Computed values

formula & symmetry & functional & result \\
\hline
In₁₂RhV₃O₂₈ & P1 & r2SCANh & unit-cell volume 520.1 Å³; number of atoms in the cell 44 \\
AlSb & P4₂/mnm & HSE & volume of the unit cell (8 atoms) 247.3 Å³ \\